{"formula": "SmGdO₂Cl₂", "sg": "P4mm", "xc": "r2SCAN", "remark": "4f levels left out", "computed energy gap [eV]": 4.7}
{"formula": "Hg₂NiF₈ (mercury nickel fluoride)", "sg": "C2/m", "xc": "HSE06", "computed energy gap [eV]": 2.4}
{"formula": "Zn₂Pt₂O₇ (zinc platinum oxide)", "sg": "Fd3̄m", "xc": "HSE06", "computed energy gap [eV]": 0.0}
{"formula": "Cs₂MnAuCl₆ (cesium manganese gold chloride)", "sg": "I4/mmm", "xc": "r2SCAN+U+rVV10", "computed energy gap [eV]": 0.5}
{"formula": "CaAuZn intermetallic", "sg": "Pnma", "xc": "HSE06", "computed energy gap [eV]": 0.0}
{"formula": "Tm2Au2In", "sg": "P4/mbm", "xc": "r2SCAN", "remark": "4f levels left out", "computed energy gap [eV]": 0.0}
{"formula": "Sc2Ru3Co", "sg": "R-3m", "xc": "PBEsol", "computed energy gap [eV]": 0.0}
{"formula": "Ti₂AsPSe₈", "sg": "C2/m", "case": "-2.4% biaxial strain in the (001) plane", "xc": "HSE06+D3(BJ)", "computed energy gap [eV]": 0.0}
{"formula": "MgCd3S4", "sg": "P3m1", "case": "+3% uniaxial strain along [0001], other dimensions held", "xc": "LDA (VWN)", "computed energy gap [eV]": 1.1}
{"formula": "K₂Te₅ (potassium telluride)", "sg": "C2/m", "xc": "HSE06", "computed energy gap [eV]": 0.7}
{"formula": "Zn2Cr3O8", "sg": "P63mc", "xc": "HSE06", "computed energy gap [eV]": 1.9}
{"formula": "Ca₃Co₂Te₂O₁₂", "sg": "P1", "xc": "HSE06", "computed energy gap [eV]": 2.9}
{"formula": "MgNa₂SiSe₄", "sg": "I4̄2m", "xc": "PBEsol", "computed energy gap [eV]": 1.4}
{"formula": "Ca₅Mg₂Ga₂ intermetallic", "sg": "Cmce", "xc": "r2SCAN", "computed energy gap [eV]": 0.0}
{"formula": "Gd2GeB2O8", "sg": "Pbcn", "xc": "r2SCAN", "computed energy gap [eV]": 5.0}
{"formula": "ordered Cs₀.₅Li₀.₅ReO₄", "sg": "P3̄m1", "xc": "HSE06", "computed energy gap [eV]": 5.8}
{"formula": "MoSi2O6", "sg": "C2/c", "xc": "HSE06", "computed energy gap [eV]": 1.8}
{"formula": "Y₄SbAsSe₂", "sg": "P2/m", "xc": "r2SCAN+rVV10", "computed energy gap [eV]": 0.0}
{"formula": "SnPbSi2O8", "sg": "P2/m", "xc": "r2SCAN", "computed energy gap [eV]": 1.5}
{"formula": "FrAg₂Br₃ (francium silver bromide)", "sg": "Cmcm", "xc": "r2SCAN+rVV10", "computed energy gap [eV]": 2.4}
{"formula": "ordered Cs₂Cd₀.₅Zn₀.₅Si", "sg": "C2/m", "xc": "r2SCAN", "computed energy gap [eV]": 0.6}
{"formula": "WCrNi₆ intermetallic", "sg": "Pmm2", "xc": "vdW-DF2", "computed energy gap [eV]": 0.0}
{"formula": "AgHgF₄ (silver mercury fluoride)", "sg": "I4/mcm", "xc": "HSE06", "computed energy gap [eV]": 3.0}
{"formula": "Sr2RhCu", "sg": "R3m", "xc": "r2SCAN+rVV10", "computed energy gap [eV]": 0.0}
{"formula": "ScInCdAl intermetallic", "sg": "Pmmm", "xc": "HSE06", "computed energy gap [eV]": 0.0}
{"formula": "K2BaCd2O4", "sg": "C2/m", "xc": "DD-RSH-CAM", "computed energy gap [eV]": 4.2}
{"formula": "Pb₂GaNbO₆ (lead gallium niobium oxide)", "sg": "I4/m", "xc": "DD-RSH-CAM+SOC", "computed energy gap [eV]": 3.8}
{"formula": "Gd3AlCrS7", "sg": "P1", "xc": "r2SCAN", "computed energy gap [eV]": 0.5}
{"formula": "AlIrLi₂ intermetallic", "sg": "I4/mmm", "case": "on the lattice of MgIrLi2", "xc": "PBEsol", "computed energy gap [eV]": 0.0}
{"formula": "In4GaP4Bi", "sg": "R3m", "case": "on the lattice of In4GaAs4Bi", "xc": "HSE06", "computed energy gap [eV]": 0.0}
{"formula": "Ba₄CmIr₃O₁₂", "sg": "C2/m", "xc": "HSE06", "computed energy gap [eV]": 0.7}
{"formula": "InNbO₄ (indium niobium oxide)", "sg": "P2/c", "case": "-2% biaxial strain in the (001) plane", "xc": "HSE06", "computed energy gap [eV]": 5.0}